r2SCAN+rVV10 predicts that monoclinic Y₆RhTe₅ [C2/m, monoclinic] (remark: the magnetic order is undecided) has a total spin moment of 0.93 μB per formula unit.